Calculated properties

Formula & Symmetry & Theory & θ$_D$ from the mean sound velocity [K] \\
\hline
NaCdP & P6$_3$/mmc & GAM & 232.9 \\
Cu2ZnSnSe3Te & Cm & DFT-PBEsol & 235.4 \\
AgAlSeTe & Cc & PET-OMAD-S (machine-learned potential) & 200.4 \\
IrPtAl$_2$ & P4/mmm & hybrid DFT (HSE06) & 409.7 \\